{"formula": "quicklime", "lab value": "shear modulus = 76.1 GPa (lime, polycrystal, 298 K, 98% dense, ultrasonic interferometry), Young's modulus = 181 GPa (polycrystal, 273 K)", "xc": "r2SCAN+rVV10", "shear modulus [GPa]": 84, "Young's modulus [GPa]": 205}
{"formula": "ordered Hg₀.₅Zn₀.₅Se", "sg": "I4̄2d, No. 122", "case": "Zn vacancy (VZn), in the growth that favours it most", "xc": "r2SCAN+rVV10 with HSE06 band edges", "formation energy with Fermi level at valence band top (charge +4) [eV]": 1.75, "formation energy with Fermi level at valence band top (charge +3) [eV]": 1.49, "formation energy with Fermi level at valence band top (charge +2) [eV]": 1.17, "formation energy with Fermi level at valence band top (charge +1) [eV]": 1.56, "formation energy with Fermi level at valence band top (charge 0) [eV]": 1.43, "formation energy with Fermi level at valence band top (charge -2) [eV]": 2.23}
{"formula": "Si₂N₂O (010)/Ti (101̄0) interface", "xc": "r2SCAN+rVV10", "remark": "an idealized interface; this method failed its lab check", "inverse interface capacitance with frozen ions [m²/F]": -1.7, "added equivalent oxide thickness with frozen ions [Å]": -0.6}
{"formula": "Rb₂NaRhH₆", "sg": "P3̄m1, No. 164", "case": "at 300 K", "xc": "r²SCAN", "lattice thermal conductivity [W/(m K)]": 3.3, "isotopically pure lattice thermal conductivity [W/(m K)]": 3.3, "lattice thermal conductivity in 100 nm grains [W/(m K)]": 2.5, "lattice thermal diffusivity [mm²/s]": 2.5, "isochoric heat capacity [MJ/(m³ K)]": 1.29, "heat capacity weighted anharmonic linewidth percent of frequency": 7.3}